Computed values

lithium hexafluorophosphate in Fm-3m, No. 225 by LDA => cell volume V (Z = 4) 360.2 Å³, volume per atom 11.25 Å³
Zr2PdAsTe2 in R-3m, No. 166 by r²SCAN => cell volume V (hexagonal axes, 18 atoms) 405.7 Å³
TlAlTi2O6 in Cm by r²SCAN+rVV10 => cell volume V (40 atoms) 527.6 Å³
zinc-blende Si0.5Sn0.5 by r²SCAN => cell volume V (8 atoms) 217.9 Å³
GaNiNb6 in Pm-3, No. 200 by SevenNet-0 (machine-learned potential) => cell volume V 136.4 Å³, number of atoms in the cell 8
Ti2MnCo3 in P-3m1 by r²SCAN => cell volume V 153.6 Å³, number of formula units Z 2
Ho2MgGe2 in P4/mbm by r²SCAN => cell volume V 218.4 Å³, number of atoms in the cell 10
Ba3Sn2N2 in P21/m by r²SCAN => cell volume V 409.2 Å³, number of atoms in the cell 14, volume per atom 29.23 Å³
sphalerite-type cadmium selenide by Stillinger-Weber (force field) => cell volume V 221.5 Å³, number of atoms in the cell 8
hafnium silicate in I-4m2, No. 119 by LDA => cell volume V (12 atoms) 132.0 Å³
RbSr2Mo2O8(OH)·H2O in Cm by r²SCAN => cell volume V (36 atoms) 575.3 Å³
Ni2PtCo in Pmmm, No. 47 by EAM (force field) => cell volume V 46.49 Å³, number of formula units Z 1